Calculated properties

Task: estimate the LDA+SOC result for MoS6Zr2 (C2/m, #12) (remark: another spin order may be lower).
Answer: net moment 0.93 μB/formula unit

Task: estimate the DFT-r2SCAN result for Fe2Lu2ScSi3 (Cmcm, #63).
Answer: magnetic moment per formula unit 0.00 μB

Q: What does DFT-r2SCAN give for HgS2Tl2 (C2/m, #12)?
A: The magnetic moment is 0.00 μB per formula unit.

Task: estimate the DFT-HSE06 result for caesium iodate (R3m, #160).
Answer: magnetic moment 0.00 μB per formula unit

Task: estimate the DFT-PBEsol result for MgMnSn2H6 (Amm2) (remark: another spin order may be lower).
Answer: magnetic moment 2.49 μB per formula unit

Q: What does DFT-r2SCAN give for FeCo3B4 (Pmm2)?
A: The magnetic moment per formula unit is 0.33 μB.

Q: What does DFT-r2SCAN give for Ca4RhGe (C2/c)?
A: The magnetic moment is 0.41 μB/formula unit.

Task: estimate the DFT-r2SCAN result for Hf2IrNb (P4/mmm, #123).
Answer: total spin moment 0.00 μB per formula unit

Task: estimate the DFT-r2SCAN result for NaMoO3F (P21/m).
Answer: total spin moment per formula unit 0.00 μB

Q: What does DFT-r2SCAN give for Fe4Ga (I4/m, #87)?
A: The magnetic moment is 10.39 μB/formula unit.

Task: estimate the DFT-r2SCAN result for Al2Sc2Si2W3 (Pnma, #62).
Answer: magnetic moment 0.00 μB per formula unit

Task: estimate the r²SCAN+rVV10 result for AuSnY2 (Fm-3m, #225).
Answer: total magnetic moment per formula unit 0.73 μB

Task: estimate the LAK result for Heusler Co2FeIn (Fm-3m, #225).
Answer: total magnetic moment 5.59 μB per formula unit

Q: What does DFT-PBEsol give for Al8Co3Cu3Ni2 (Pmm2, #25) (remark: another spin order may be lower)?
A: The total magnetic moment is 0.73 μB per formula unit.

Task: estimate the DFT-r2SCAN result for Pu2Tc2Ge2C (C2/m).
Answer: magnetic moment 0.00 μB/formula unit

Task: estimate the rVV10 result for uranium nitride bromide (P4/nmm, #129).
Answer: net magnetisation per formula unit 2.00 Bohr magnetons

Q: What does revPBE give for NbO6RuSr2 (I4/m, #87)?
A: The magnetic moment is 0.99 μB per formula unit.

Task: estimate the DFT (LDA) result for ZrFeAs (P-62m).
Answer: total spin moment per formula unit 0.00 μB

Task: estimate the DFT-r2SCAN result for Ca5CdF6O6W (P1, #1).
Answer: magnetic moment per formula unit 0.00 μB

Q: What does r²SCAN+rVV10 give for Bi3LaO6 (Cm, #8)?
A: The magnetic moment is 0.00 μB/formula unit.

Task: estimate the r²SCAN+rVV10 result for CaF6GaLi (P-31c, #163).
Answer: magnetic moment 0.00 μB/formula unit

Q: What does DFT-r2SCAN give for AmLaO7Zr2 (Imma, #74)?
A: The total magnetic moment per formula unit is 6.00 μB.

Task: estimate the PBE0 result for Ba16Hf7O32W (P4/mmm, #123) (remark: the magnetic order is undecided).
Answer: net magnetic moment 2.00 μB per formula unit

Task: estimate the DFT-r2SCAN result for Li4CaMg4 (I4/mmm).
Answer: magnetic moment 0.00 μB/formula unit

Q: What does DFT-r2SCAN give for hexagonal yttrium sulfide fluoride?
A: The magnetic moment per formula unit is 0.00 μB.

Task: estimate the HSEsol result for Zr2CuSb3 (P-4m2).
Answer: magnetic moment 0.00 μB per formula unit

Q: What does DFT-r2SCAN give for CaLaMgO6Ta (Pc, #7)?
A: The total magnetic moment is 0.00 μB per formula unit.

Q: What does DFT-r2SCAN give for MnSi3Y5 (Pbcm, #57)?
A: The total magnetic moment is 2.57 μB per formula unit.

Q: What does HSE03 give for ilmenite-type sodium manganese trichloride (remark: other calculations of this phase find no net moment)?
A: The net magnetic moment is 5.0 μB per formula unit.

Task: estimate the r²SCAN+rVV10 result for AgTeTl (P21/m, #11).
Answer: net magnetic moment 0.00 μB per formula unit

Task: estimate the DFT-r2SCAN result for CNbTa (P3m1, #156).
Answer: total spin moment 0.00 μB per formula unit

Q: What does DFT-PBEsol give for MnRh (Pm-3m, #221) (remark: other calculations of this phase find no net moment)?
A: The magnetic moment is 4.03 μB/formula unit.